DFT results

* Y$_2$MgCo$_2$ (space group Cmmm): r2SCAN meta-GGA density 4.89 g/cm³
* KNa$_2$CuH$_4$ (space group I$\bar{4}$): r2SCAN meta-GGA distance to the next valence band 0.58 eV
* Ba$_2$Ag$_3$AuGa$_4$ (space group P$\bar{4}$m2): r2SCAN meta-GGA reflectance (450 nm) 61 %, reflectance (550 nm) 65 %, reflectance (633 nm) 71 %, reflectance (650 nm) 71 %
* BeTe (space group R$\bar{3}$m), T/K = 600: r2SCAN+rVV10 frequency below which heat is carried in 100 nm grains (50%) 69 cm-1, frequency below which heat is carried in 100 nm grains (90%) 107 cm-1
* Ti$_2$GaN MAX phase: HISS+SOC density of states within about 0.2 eV of the Fermi level 0.313 states/eV per atom
* CuBC$_4$N$_4$ (space group P$\bar{4}$3m): r2SCAN meta-GGA shear modulus 7 GPa, Young's modulus 21 GPa
* Ir$_2$MnAl (space group P4/mmm): HSE03 volume 13.9 Å³/atom
* P4/mbm Nb3B2(100) on Pnma PtSi(101): r2SCAN+rVV10 work of separation 3.76 J/m², shortest distance across 2.07 Å, contact potential -1.19 eV
* NiCuBe2 (space group Fm-3m), (110) surface, no spin: r2SCAN meta-GGA work function 5.11 eV
* BeZnCd$_2$SeTe$_3$ (space group Cm): PET-OMAD-S (machine-learned potential) energy of formation -0.39 eV/atom
* RbAgB$_2$Cl$_8$ (space group R$\bar{3}$): r2SCAN+rVV10 shifted to the HSE06 gap refractive index at long wavelengths 1.75, electronic permittivity 3.06, refractive index at 589 nm 1.77, birefringence at long wavelengths 0.004, birefringence at 589 nm 0.004, Abbe number 51
* HgPtCl$_6$ (space group C2/m), -3% [001] uniaxial strain: HSE06+D3 lowest optical phonon at the zone centre (negative if imaginary) 37.81 cm⁻¹